Computed values

[DFT (PBE)] A15 Mo3Al (Pm-3n, No. 223): unit cell volume (8 atoms) = 122.5 Å³
[DFT (r2SCAN)] triclinic Hg4 Mg2 S3 Se3 (P1, No. 1): conventional cell volume = 318.3 Å³, number of atoms in the cell = 12, volume per atom = 26.53 Å³
[PET-OMAD-S (machine-learned potential)] BaGe2 (P-3m1): cell volume V (3 atoms) = 80.81 Å³
[DFT (r2SCAN)] Mg2Pd3Ga2 (C2/m): cell volume = 229.3 Å³, number of atoms in the cell = 14
[DFT (PBE)] LaRhGe (P4/nmm): unit cell volume = 133.0 Å³, number of formula units Z = 2
[PET-OMat-S (machine-learned potential)] orthorhombic ordered Ga0.5Al0.5N (Pmn2_1, No. 31): conventional cell volume = 89.43 Å³, number of atoms in the cell = 8
[r2SCAN+rVV10] CdI2-type nickel(IV) oxide: cell volume (3 atoms) = 28.84 Å³
[RPBE+D3] cubic Cd1 La1 Li2 (Fm-3m, No. 225): volume of the conventional unit cell = 387.4 Å³, number of formula units Z = 4, volume per atom = 24.21 Å³